DFT results

Ti3RePt2 [P4/mmm]
functional: HISS
unit cell volume: 91.26 Å³
number of atoms in the cell: 6
volume per atom: 15.21 Å³

Mo3Au2N2 [P-3m1]
functional: r2SCAN meta-GGA
unit cell volume: 90.51 Å³
number of formula units Z: 1

In2AlPAs2 [Cm, No. 8]
functional: TPSS
unit cell volume: 312.3 Å³
number of atoms in the cell: 12

HfTiN [Cmmm]
functional: DFT (PBE)
unit cell volume (12 atoms): 168.4 Å³

HfMoCN [P3m1, No. 156]
functional: r2SCAN meta-GGA
unit cell volume (Z = 1): 46.36 Å³

Cs2RbBiCl6 [Fm-3m]
functional: r2SCAN meta-GGA
unit cell volume: 1542 Å³
number of formula units Z: 4
volume per atom: 38.54 Å³

CsRbPb2F6 [P4/mmm, No. 123]
functional: PET-MAD-S 1.6 (machine-learned potential)
unit cell volume: 221.6 Å³
number of formula units Z: 1

2H-CuInO2 [P63/mmc]
functional: r2SCAN meta-GGA
unit cell volume: 109.5 Å³
number of atoms in the cell: 8

CaPb2SnS4 [P2/m]
functional: MACE-MPA-0 (machine-learned potential)
unit cell volume: 207.6 Å³
number of formula units Z: 1

rock-salt YAs
functional: AM05
unit cell volume: 190.3 Å³
number of atoms in the cell: 8

A15 Ti3Ir [Pm-3n]
functional: DFT-LDA
unit cell volume: 118.2 Å³
number of formula units Z: 2

C15 NdIr2
functional: r2SCAN meta-GGA
unit cell volume: 446.9 Å³
number of atoms in the cell: 24

Ni5Ag4 [I4/mmm]
functional: DFT (PBEsol)
unit cell volume: 236.6 Å³
number of formula units Z: 2

BaAu2(SO4)4 [C2/m, No. 12]
functional: r2SCAN+rVV10
unit cell volume (Z = 2): 713.9 Å³

T′-La2CuO4
functional: DFT (PBEsol)
unit cell volume: 196.1 Å³
number of atoms in the cell: 14
volume per atom: 14.01 Å³

WIr3Ni4 [I4/mmm, No. 139]
functional: DFT (PBEsol)
unit cell volume: 199.2 Å³
number of atoms in the cell: 16

Ti6Sn3N4 [P-6m2, No. 187]
functional: r2SCAN meta-GGA
unit cell volume: 176.9 Å³
number of atoms in the cell: 13

LiMgP [P63mc, No. 186]
functional: r2SCANh
unit cell volume: 108.1 Å³
number of atoms in the cell: 6

In2S3 [Cc, No. 9]
functional: PET-OMat-S+D3(BJ) (machine-learned potential)
unit cell volume: 504.3 Å³
number of atoms in the cell: 20
volume per atom: 25.22 Å³

AgAuBr2Cl2 [C2/c]
functional: rev-vdW-DF2
unit cell volume (Z = 4): 626.2 Å³

Lu3FeSb [Pm-3m, No. 221]
functional: PET-OMat-S (machine-learned potential)
unit cell volume (5 atoms): 125.0 Å³

FePtNi2 [P-6m2]
functional: MACE-MPA-0 (machine-learned potential)
unit cell volume: 50.92 Å³
number of atoms in the cell: 4

Na2In2GeSe6 [Cc]
functional: revPBE
unit cell volume: 1417 Å³
number of formula units Z: 4

TaWAs2 [Imm2, No. 44]
functional: MACE-MPA-0 (machine-learned potential)
unit cell volume: 264.9 Å³
number of atoms in the cell: 16

NbV3C2 [Imma]
functional: r2SCAN meta-GGA
unit cell volume: 284.6 Å³
number of atoms in the cell: 24
volume per atom: 11.86 Å³

Cd6TcO8 [Fm-3m, No. 225]
functional: r2SCAN meta-GGA
unit cell volume (60 atoms): 815.4 Å³

Ag2Te3S [P-3m1]
functional: r2SCAN+rVV10
unit cell volume: 145.7 Å³
number of atoms in the cell: 6

NiAgIr6 [P4/mmm, No. 123]
functional: HSE12s
remark: doubtful: the run may have ended in a false, metastable or unconverged electronic or spin state
unit cell volume: 113.0 Å³
number of formula units Z: 1

AgCdP [F-43m, No. 216]
functional: r2SCAN meta-GGA
unit cell volume (12 atoms): 243.4 Å³
volume per atom: 20.28 Å³

CdO [I4/m, No. 87]
functional: HSE06 hybrid DFT
unit cell volume: 309.4 Å³
number of formula units Z: 8
volume per atom: 19.34 Å³

Ni2Sn [P63/mmc, No. 194]
functional: r2SCAN meta-GGA
unit cell volume (Z = 2): 81.56 Å³
volume per atom: 13.59 Å³

ScTi3In3 [P63/m, No. 176]
functional: MACE-MPA-0 (machine-learned potential)
unit cell volume (Z = 2): 280.8 Å³